Simulation summary

YTiSi(001) slab (#129), terminated by Y over Si | DFT (r2SCAN) | tensile surface stress averaged over directions: 1.5 N/m
Pb5S2Se3 (#139) | DFT-PBEsol | lowest optical phonon at the zone centre (negative if imaginary): 14.37 cm⁻¹
Co2Si (#225), +2% biaxial strain in the (001) plane, other dimensions held | hybrid DFT (HSE06) | density of states within about 0.2 eV of the Fermi level: 0.531 states/eV per atom | spin polarisation near the Fermi level: -69.47 % | largest spin moment on one atom: 0.797 μB | energy relative to the unstrained cell: 11.94 meV/atom | mean in-plane stress, positive in tension: 7.508 GPa
TiAl(101) bonded to fluorite-type CaF2(111) | r2SCAN+rVV10 | spacing: 1.99 Å
Cs3Rb2NaBr6 (#12) | r2SCAN+rVV10 | distance to the next valence band: 0.00 eV
Mo2RhIr (Pmmm) | DFT-PBEsol | density: 14.02 g/cm³ | mean distance to the nearest neighbour: 2.722 Å | lattice constant a: 2.730 Å | lattice constant b: 3.873 Å | lattice constant c: 5.456 Å | mean distance from the Ir site to its 12 nearest neighbours: 2.730 Å
MnFe2AuN (P4/mmm), (001) surface, ending in MnAu over Fe2N | DFT (r2SCAN) | work function: 4.3 eV
Ag2InSn2 (#2) | DFT (r2SCAN) | states at the Fermi level per eV per atom of its element (Ag 4d): 0.041 | states at the Fermi level per eV per atom of its element (In 5s): 0.10 | states at the Fermi level per eV per atom of its element (In 5p): 0.30 | states at the Fermi level per eV per atom of its element (Sn 5s): 0.076 | states at the Fermi level per eV per atom of its element (Sn 5p): 0.35
Ta6FeP2 (#189) | AM05 | density of states within about 0.2 eV of the Fermi level: 0.698 states/eV per atom
BaSr2RuSb2O6 (#156), +1% biaxial strain in the (0001) plane | DFT (r2SCAN) | density of states within about 0.4 eV of the Fermi level: 0.305 states/eV per atom | energy relative to the unstrained cell: 1.836 meV/atom | mean in-plane stress, positive in tension: 1.968 GPa
Ir2CuO6 (P42/mnm) | DFT-PBEsol | lowest optical phonon at the zone centre (negative if imaginary): 88.78 cm⁻¹
La2Cu2O2TeSe (#99) | r2SCAN with spin–orbit coupling | undoped conductivity over relaxation time (a, 900 K): 0.00077 ×10¹⁸ per Ω m s | undoped conductivity over relaxation time (c, 900 K): 9.5e-05 ×10¹⁸ per Ω m s
Gd3Co2Ge4 (C2/m) | r2SCAN+DMFT at 600 K with a fixed double counting, paramagnetic | paramagnet's gap by DMFT: 0.0 eV | mass enhancement by DMFT: 1.30 | electronic heat capacity coefficient γ by DMFT, per formula unit: 16.2 mJ/(mol K²) | largest instantaneous local moment along one axis by DMFT: 1.44 μB | paramagnet's largest lasting local moment along one axis by DMFT: 0.30 μB
Ti3RuAl2 (#123) | MACE-MPA-0 (machine-learned potential) | bulk modulus: 117 GPa
SnTeSe4 (#12), at 300 K | r2SCAN+rVV10 | median speed (heat carriers along the worst direction): 1.1 km/s | median lifetime (heat carriers along the worst direction): 52 ps
Cr2RuSe4 (#2) | DFT (r2SCAN) | largest spin moment within a sphere: 2.43 μB
LuMoO4Cl(010) slab (#2), 11.9 Å film | DFT (LDA) | surface electron affinity: 5.4 eV
Ta5Nb4Pt (#123) | DFT (r2SCAN) (remark: metallic, and in good metals electrons carry most of the heat) | bulk over shear modulus: 3.95 | longitudinal sound speed: 4.43 km/s | transverse sound speed: 1.93 km/s | mean sound speed: 2.18 km/s | Debye temperature: 249 K | minimum lattice thermal conductivity: 0.68 W/(m K)
ZnNi3O4 (Pm-3m), temperature: 300 | r2SCAN+U | share of the heat-carrying phonons' scattering that is by four-phonon collisions at 300 K by the Boltzmann equation in r2SCAN+U: 7.4 % | free path beyond which half of the heat is carried at 300 K by the Boltzmann equation in r2SCAN+U: 270.2 nm
CsLiZnTe2 (#119) | r2SCAN+rVV10 shifted to the HSE06 gap | refractive index at 589 nm (across c): 2.60 | refractive index at 589 nm (along c): 2.52
CuAu-ordered Ga2SbAs (#115) | HSEsol | static permittivity: 14
GaSnF4 (#12), electrons in the conduction band | HSE06 with spin–orbit coupling | highest power factor over relaxation time (with a coefficient of at least 100 microvolt per K, 300 K): 10 ×10¹⁰ W/(m K² s)
Ti4Ni2In5 (#10) | DFT (r2SCAN) | magnetisation: 0.030 T | spin polarisation at Fermi level: 1 %
Ni2Rh2IrPt2 (#12) | DFT (r2SCAN) | magnetisation: 0.51 T | spin polarisation at Fermi level: -6 %